Computed values

Zr8NO2 in P-3m1, No. 164
functional: r²SCAN+D3(BJ)
unit cell volume (11 atoms): 201.4 Å³

YBiO in P4/nmm, No. 129
functional: r²SCAN+rVV10
unit cell volume (Z = 2): 127.9 Å³

OsBeGe in I4mm, No. 107
functional: r2SCAN
unit cell volume: 72.72 Å³
number of formula units Z: 2
volume per atom: 12.12 Å³

isoferroplatinum (FePt3)
functional: r2SCAN
unit cell volume (4 atoms): 58.56 Å³

Ca3BN3 in P4/mmm, No. 123
functional: PET-OMat-S (machine-learned potential)
unit cell volume (7 atoms): 103.8 Å³
volume per atom: 14.83 Å³

Ni2SnO4 in Fd-3m, No. 227
functional: r²SCAN+U
unit cell volume (56 atoms): 625.0 Å³

TlGaPAs in Pmm2
functional: r2SCAN
unit cell volume: 100.2 Å³
number of atoms in the cell: 4

CdZnSi2O6 in C2/c, No. 15
functional: r2SCAN
unit cell volume: 448.8 Å³
number of formula units Z: 4